First-principles data

| formula | symmetry | method | cell volume [Å³] | number of atoms in the cell |
|---|---|---|---|---|
| AlGe5 | Pmma, no. 51 | r²SCAN | 1568 | 72 |